O (P41212), at 4 GPa / rVV10+SOC / maximum local spin moment 0.812 μ_B / maximum absolute m_orb over all atomic sites 0.001 μ_B
Mo2S3Te (Pmm2), Fe substituting for Mo (site 4 of 4), 1 in 8 / rVV10 / maximum local spin moment 1.865 μ_B